Computed values

RbTa(PO₄)₂ [C2/c, #15]; r2SCAN; magnetization M 0.00 μ_B/atom
lithium osmium phosphide LiOs₂P₂ [I4/mmm, #139]; PBE; density ρ 9.92 g/cm³; decomposition energy (negative if stable) 55 meV atom⁻¹; cohesive energy 5.48 eV/atom; electronic density of states at the Fermi level N(E_F) 0.59 per eV per atom